First-principles data

| compound | symmetry | system | theory | remark | result |
|---|---|---|---|---|---|
| CaMg2Sb2 | P-3m1 | (10-12)-oriented surface, half a layer of Ca termination above Mg, from the bulk band edges | r²SCAN+rVV10 | - | surface ionization energy 3.6 eV |
| In2AsBi | I-42d | (110) surface, 9.2 Å film | PBEsol | - | surface ionization energy 4.5 eV |
| pseudobrookite-type magnesium dititanate | - | (023)-oriented surface | r²SCAN+rVV10 | - | surface ionization energy 7.1 eV |
| K3In2Br5 | I4/mmm | (110) surface, 6.5 Å film | PBEsol | - | surface ionization energy 4.6 eV |
| C4H6AgN3 | I-42d | (100) surface, ending in 2 H over NH2 (out of C2NH2), 2 C, 2 C (out of C2NH2) and 2 H, from the bulk band edges | HSE06 | - | surface ionization energy 6.4 eV |
| IO6PbRb | P6322 | (0001)-oriented surface, half a layer of Rb termination above 3 O, from the bulk band edges | HSE06 | - | surface ionization energy 6.2 eV |
| Se3TeZn4 | P-43m | (100)-oriented surface, half a layer of Zn termination above TeSe, from the bulk band edges | HSE06 | - | surface ionization energy 5.7 eV |
| SrBi2Nb2O9 (strontium bismuth niobate) | Cmc21 | (110)-oriented surface, O termination above Bi, O and NbO, from the bulk band edges | r2SCAN | - | surface ionization energy 6.8 eV |
| AsGaInSb | P3m1 | (11-20)-oriented surface, t_film = 4.3 Å | HSE06 | - | surface ionization energy 5.6 eV |
| Rb4P2S6·6H2O | P21/c | (100) surface, ending in half a plane of H over H, O, H, O, H, half a plane of H and Rb, from the bulk band edges | r2SCAN | - | surface ionization energy 4.5 eV |
| MgMoO4 | Cmcm | (011) surface | r2SCAN | - | surface ionization energy 8.1 eV |
| Cd3HgS3Se | Cm | (010)-oriented surface, t_film = 10.4 Å | LDA | - | surface ionization energy 5.9 eV |
| Hf2SnS5Se | - | neutral Se-on-S antisite (site 2 of 5) in a sheet, 27-atom cell | PBEsol | doubtful | ionization potential 6.2 eV |
| KVO3 (potassium metavanadate) | Pbcm | (100)-oriented surface, K termination above O, from the bulk band edges | HSE06 | - | surface ionization energy 6.1 eV |
| SeSn3Te2 | Pnma | (100)-oriented surface | r²SCAN+rVV10 | - | surface ionization energy 4.5 eV |
| CuGeNd3S7 | P63 | (11-20)-oriented surface, Nd termination above NdS, from the bulk band edges | HSE06 | 4f levels left out | surface ionization energy 4.7 eV |